First-principles data

crystal; symmetry; theory; result
Mn2Ag5Ga; P2/m; r²SCAN; conventional cell volume (16 atoms) 268.2 Å³
TiPtGa; P63/mmc; r²SCAN; "cell volume 91.62 Å³; number of atoms in the cell 6"
ordered GeS0.25Se0.75; Pm; rev-vdW-DF2; volume of the conventional unit cell (8 atoms) 182.6 Å³
GaB4AsSb4; R3m; r²SCAN; "conventional cell volume (hexagonal axes) 572.2 Å³; number of atoms in the cell 30"
ordered In0.5GaAl0.5O3; R-3; r²SCAN; "cell volume V (hexagonal axes) 314.7 Å³; number of atoms in the cell 30"
ordered InP0.25As0.75; Pmm2; PBE; conventional cell volume (8 atoms) 232.9 Å³
vanadium nickel germanide (VNiGe); P2_1/m; PBEsol; unit cell volume (6 atoms) 74.29 Å³
sodium zinc phosphide (NaZnP); F-43m; r²SCAN+rVV10; unit cell volume (Z = 4) 221.4 Å³
ScUHf2N4; R3m; r²SCAN; "cell volume (hexagonal axes) 294.7 Å³; number of formula units Z 3"
Sc-Ag-In compound ScAgIn2; P4/mmm; PBEsol; conventional cell volume (Z = 1) 81.44 Å³
Co2Mn2Si3PN8; P-4; r²SCAN; "cell volume V (16 atoms) 162.9 Å³; volume per atom 10.18 Å³"
V3C2; Cmcm; r²SCAN; volume of the conventional unit cell (20 atoms) 194.0 Å³
Sc-Ag-Cd compound Sc5Ag4Cd; P4/mmm; PBEsol; conventional cell volume (Z = 1) 197.4 Å³
MnIrAl4; Pmmm; r²SCAN; volume of the unit cell (6 atoms) 83.52 Å³
Mg-Pt-Ag compound Mg4Pt2Ag; R-3m; PET-MAD-S 1.6 (machine-learned potential); unit cell volume (hexagonal axes, 21 atoms) 377.9 Å³
LiYMg2Cd4Te8; P-3m1; r²SCAN+rVV10; volume of the unit cell (Z = 1) 526.7 Å³
Lu2TaNbSe8; C2; rev-vdW-DF2; "unit cell volume (24 atoms) 578.8 Å³; volume per atom 24.12 Å³"
Ca3Ag3AsP2; P-6; LDA; "unit cell volume 171.7 Å³; number of atoms in the cell 9"
ordered NbAs0.5P0.5; Pc; r²SCAN+D3(BJ); "unit cell volume 132.1 Å³; number of atoms in the cell 8"
ordered NbTiGe0.5Si0.5; P4mm; MACE-MPA-0 (machine-learned potential); "conventional cell volume 95.37 Å³; number of atoms in the cell 6"
tungsten nitride (WN); P6_3mc; MACE-MPA-0 (machine-learned potential); "volume of the conventional unit cell (Z = 2) 48.11 Å³; volume per atom 12.03 Å³"
Rh2ZrSi; Cmcm; r²SCAN; "volume of the conventional unit cell 245.4 Å³; number of formula units Z 4"
Cs2Nb3O5F7; C2/c; r²SCAN; "unit-cell volume 1214 Å³; number of atoms in the cell 68"
W-Al compound WAl; Cmmm; r²SCAN; "conventional cell volume (Z = 2) 60.76 Å³; volume per atom 15.19 Å³"